Computed values

formula & space group & case & functional & frequency below which heat is carried in 100 nm grains (50%) [cm-1] & frequency below which heat is carried in 100 nm grains (90%) [cm-1] \\
\hline
Tl2TeS3 & Pnma & at 300 K & r2SCAN+rVV10 & 23 & 85 \\